compound; symmetry; system; functional; remark; result
tetragonal SrK2P4O12; I-4, tetragonal; substitutional Li impurity at the Sr site; r2SCAN with HSE06 band edges; further charges may be stable; "ZPL (e⁻ capture at q = 0) 5.49 eV; Franck–Condon shift for electron capture at charge 0 1.54 eV; avg. phonon energy (e⁻ capture at q = 0) 94 meV; S (Huang–Rhys, lower bound) for e⁻ capture at q = 0 16.3; classical barrier for electron capture by multiphonon emission at a center of charge 0 2.55 eV; vertical emission energy for radiative electron capture by the 0 state 3.96 eV"
Rb2HgTeS; P21/m; -; r2SCAN+rVV10; -; K_0 16 GPa
hexagonal AuScSi; P-6m2, hexagonal; -; DFT-r2SCAN; -; "vibrational contribution to the free energy at 50 K 36 meV per atom; vibrational contribution to the free energy at 100 K 32 meV per atom; vibrational contribution to the free energy at 200 K 15 meV per atom; vibrational contribution to the free energy at 298 K -13 meV per atom; vibrational contribution to the free energy at 600 K -140 meV per atom; vibrational contribution to the free energy at 1000 K -367 meV per atom"
monoclinic Ir2Sm5O12; C2/m, monoclinic; -; DFT-r2SCAN; -; "electron density-of-states effective mass 20 mₑ; effective conduction band density of states (300 K) 2.2e+21 per cm³; splitting between the lowest CB and the next like-spin CB 0.00 eV; effective mass of a hole (m*_h) 4.9 mₑ; density of states effective mass of holes 4.4 mₑ; effective density of states at the valence band edge at 300 K 2.3e+20 per cm³"
orthorhombic TaGeW2Si2; Amm2, orthorhombic; pressure: 20 GPa; DFT-PBEsol; -; N(E) within ~0.2 eV of E_F 0.544 states/eV per atom
trigonal SiO2(10-10)/monoclinic Lu2WO6(101); -; -; r2SCAN+rVV10; -; shortest distance across the interface 1.62 Å
rhombohedral PrRbS2; R-3m, rhombohedral; hole carriers; DFT-HSE06; -; "thermoelectric power (TEP) at 900 K with doping of 1e+18 per cubic centimetre 766 μV/K; thermoelectric power (TEP) at 900 K with doping of 1e+19 per cubic centimetre 568 μV/K; thermoelectric power (TEP) at 900 K with doping of 1e+20 per cubic centimetre 372 μV/K; thermoelectric power (TEP) at 900 K with doping of 1e+21 per cubic centimetre 200 μV/K"
triclinic C12H22Er2O23; P1, triclinic; -; r2SCAN+rVV10 shifted to the HSE06 gap; -; "static refractive index n(0) 1.59; high-frequency dielectric constant 2.54; n at 589 nm 1.61; static electronic birefringence 0.046; optical birefringence at 589 nm 0.049; ν_d 64"
HfCu4In; F-43m; -; DFT-r2SCAN; -; "reflectance at 450 nm 62 %; reflectance at 550 nm 72 %; reflectance at 633 nm 72 %; reflectance at 650 nm 71 %"
orthorhombic RhVNb2; Ama2, orthorhombic; -; DFT-r2SCAN; -; "reflectance at 450 nm 63 %; reflectance at 550 nm 69 %; reflectance at 633 nm 68 %; reflectance at 650 nm 68 %"
hexagonal Al3PdNi2Hf3; P-62m, hexagonal; -; DFT-r2SCAN; -; "aluminum electric field gradient (V_zz) 0.95 ×10²¹ V/m²; (V_xx − V_yy)/V_zz at the Al site 0.20; magnitude of the Al quadrupole coupling constant 3.36 MHz; highest zero-field quadrupole resonance frequency of the Al nuclei 1.00 MHz"
Y0.5La0.5ScO3/CaSnO3 interface, strained to CaSnO3 (001); -; -; a dielectric-dependent hybrid+SOC; -; "valence-band offset (Y0.5La0.5ScO3 minus CaSnO3) 0.873 eV; calculated band gap of Y0.5La0.5ScO3 6.349 eV; calculated band gap of CaSnO3 4.986 eV"
rhombohedral GeNb2O6; R3m, rhombohedral; for T = 300 K; DFT-r2SCAN; -; "median free path ℓ of the phonons that carry heat 21 nm; median v_g of heat-carrying phonons 2.8 km/s; median phonon lifetime (heat-carrying modes) 4.8 ps"
monoclinic VRhTe4; Cm, monoclinic; -; r2SCAN+rVV10; -; unsigned on-site spin magnetic moment (V, w/ SOC) 1.43 μB
tetragonal IrBa2N; P4/mmm, tetragonal; -; r2SCAN+rVV10; -; "ε_2 at 0.5 eV excluding the intraband (Drude) term 12; ε_2 at 0.75 eV excluding the intraband (Drude) term 22; ε_2 at 1 eV excluding the intraband (Drude) term 7.7; ε_2 at 1.25 eV excluding the intraband (Drude) term 5.8; ε_2 at 1.5 eV excluding the intraband (Drude) term 6.3; ε_2 at 2 eV excluding the intraband (Drude) term 13"
FrNiH; Cmcm; on the lattice of FrPdH; PET-MAD-S 1.6 (machine-learned potential); -; wavenumber of the lowest-lying optical phonon at the Brillouin zone centre (negative if imaginary) -35.26 cm⁻¹